Calculated properties

Task: estimate the DFT-LDA result for ZrHfSi₂ in Pmmm.
Answer: unit cell volume (4 atoms) 67.21 Å³